Simulation summary

formula, space group, measured, method, ΔEf [eV/atom]
Mn2Fe2Co3Ni9, Pmm2, -, DFT-HSE06, -0.2
ordered AgI1.5Br0.5, P2_1/m, -, rev-vdW-DF2, -0.2
ordered Zr0.75Ti0.25N, P-3m1, -, DFT-r2SCAN, -1.9
YTeBr, Pmmn, -, r2SCAN+rVV10, -1.9
ordered Sr0.5Ca0.5PtZn, P-3m1, -, DFT-r2SCAN, -0.8
MgV2O6, P-31m, MgV2O6 (C2/m): formation enthalpy = -526.19 kcal/mol (298 K), DFT-r2SCAN, -2.6
MnPd5Au6, Cmmm, -, DFT-r2SCAN, -0.2
CsPbYI6, P312, -, r2SCAN+rVV10, -1.3